{"formula": "rhombohedral Bi(01-12)/monoclinic HfO2(11-1) junction", "xc": "r²SCAN+rVV10", "remark": "this method failed a lab check: work of separation", "work of separation [J/m²]": 0.488}
{"formula": "orthorhombic Si2N2O(110)/cubic ZnS(110) junction", "xc": "r²SCAN+rVV10", "work of separation [J/m²]": 0.81, "shortest distance across [Å]": 1.92, "interface dipole [eV]": 0.83}
{"formula": "rock-salt NbN(100)/cubic TaC(100) junction", "xc": "r²SCAN+rVV10", "work of separation [J/m²]": 3.56, "shortest distance across [Å]": 2.20, "contact potential [eV]": -0.36}
{"formula": "Fm-3m LaS(100) on P42/mnm MoO2(100)", "xc": "r²SCAN+rVV10", "work of separation [J/m²]": 1.93, "shortest distance across [Å]": 2.17, "contact potential [eV]": -4.14}
{"formula": "orthorhombic Pd7Se4(010)/tetragonal TiAl(110) junction", "xc": "r²SCAN+rVV10", "work of separation [J/m²]": 3.14, "shortest distance across [Å]": 2.48, "contact potential [eV]": 0.93}
{"formula": "monoclinic SrBi2O4(100)/pyrochlore-type La2Zr2O7(110) junction", "xc": "r²SCAN+rVV10", "work of separation [J/m²]": 0.482, "shortest distance across [Å]": 2.26, "interface dipole [eV]": -0.601}
{"formula": "P213 CoSi(100) on P42/mnm TiO2(100)", "xc": "r²SCAN+rVV10", "remark": "this method failed a lab check: work of separation", "work of separation [J/m²]": 0.933}
{"formula": "cubic FeRh(100)/monoclinic Ga2O3(100) junction", "xc": "r²SCAN+rVV10", "remark": "this method failed a lab check: work of separation", "work of separation [J/m²]": 1.77}
{"formula": "TiO2(112) [I41/amd]/tetragonal Na3PaF8(001) junction", "xc": "r²SCAN+rVV10", "work of separation [J/m²]": 0.24, "shortest distance across [Å]": 2.49, "interface dipole [eV]": 0.05}
{"formula": "rhombohedral CuAlO2(01-12)/B1 MgO(100) junction", "xc": "r²SCAN+rVV10", "work of separation [J/m²]": 1.77, "shortest distance across [Å]": 1.96, "interface dipole [eV]": 1.70}
{"formula": "Fm-3m CaS(100) on I4/mmm Ca4P2O(001)", "xc": "r²SCAN+rVV10", "work of separation [J/m²]": 0.521, "shortest distance across [Å]": 2.92, "interface dipole [eV]": 0.00253}
{"formula": "rhombohedral KPrO2(0001)/cubic InSb(110) junction", "xc": "r²SCAN+rVV10", "work of separation [J/m²]": 0.440, "shortest distance across [Å]": 2.04, "interface dipole [eV]": -3.15}
{"formula": "Ni(111)/BaSO4(001) interface", "xc": "r²SCAN+rVV10", "remark": "this method failed a lab check: a work of adhesion's change between two substrates", "work of separation [J/m²]": 0.57, "work of adhesion (at most twice the metal's surface energy) [J/m²]": 0.57, "contact angle [degrees]": 140}
{"formula": "Cmcm Pd3Te2(010) on P-3m1 MgI2(01-11)", "xc": "r²SCAN+rVV10", "remark": "this method failed a lab check: work of separation", "work of separation [J/m²]": 0.519}
{"formula": "Fm-3m Ag(111) on P212121 GeF2(101)", "xc": "r²SCAN+rVV10", "remark": "this method failed a lab check: work of separation", "work of separation [J/m²]": 0.47}
{"formula": "cubic NaCl(110)/monoclinic In6S7(100) junction", "xc": "r²SCAN+rVV10", "work of separation [J/m²]": 0.450, "shortest distance across [Å]": 2.76, "interface dipole [eV]": -0.939}
{"formula": "orthorhombic BaPdS2(110)/cubic ZnS(110) junction", "xc": "r²SCAN+rVV10", "work of separation [J/m²]": 0.54, "shortest distance across [Å]": 2.36, "interface dipole [eV]": -1.55}
{"formula": "B2 TbZn(110)/orthorhombic AlGaN2(100) [wurtzite (11-20)] junction", "xc": "r²SCAN+rVV10", "remark": "this method failed a lab check: work of separation", "work of separation [J/m²]": 2.27}
{"formula": "monoclinic Lu2SiO5(11-1)/cubic Mg2Si(111) junction", "xc": "r²SCAN+rVV10", "work of separation [J/m²]": 1.19, "shortest distance across [Å]": 2.00, "interface dipole [eV]": -1.42}
{"formula": "R3m ZrCl2(0001) on P63mc ZnO(0001)A", "xc": "r²SCAN+rVV10", "work of separation [J/m²]": 0.437, "shortest distance across [Å]": 3.22, "interface dipole [eV]": -0.495}
{"formula": "tetragonal TiAl3(001)/cubic ZnTe(100) junction", "xc": "r²SCAN+rVV10", "remark": "this method failed a lab check: work of separation", "work of separation [J/m²]": 1.68}
{"formula": "Pnma GeSe(001) on F-43m BN(110)", "xc": "r²SCAN+rVV10", "work of separation [J/m²]": 0.44, "shortest distance across [Å]": 2.23, "interface dipole [eV]": -0.65}
{"formula": "hexagonal Hf(0001)/cubic La(111) junction", "xc": "r²SCAN+rVV10", "work of separation [J/m²]": 2.59, "shortest distance across [Å]": 3.13, "contact potential [eV]": 1.20}
{"formula": "hexagonal InN(10-10)/CrVO4-type InVO4(011) junction", "xc": "r²SCAN+rVV10", "work of separation [J/m²]": 0.98, "shortest distance across [Å]": 2.20, "interface dipole [eV]": -0.10}